Compound, Symmetry, Theory, Remark, Total magnetic moment per formula unit [μB]
Ni₃CoPd₂Ru₂Mn₄, "I4mm, no. 107", r2SCAN, another spin order may be lower, 21.12